Simulation summary

* ordered W0.5Mo0.5S2 (0001) (space group P-3m1), S termination above Mo, S, S and W: r2SCAN+rVV10 theoretical E_g(surface) 0.98 eV